Simulation summary

Mg₂GeS₄ (space group Pnma) / r2SCAN / E_b (hydrogenic donor): 114.9 meV / donor Bohr radius: 6.9 Å / static permittivity ε_s in the screened Coulomb potential of a point charge: 9.3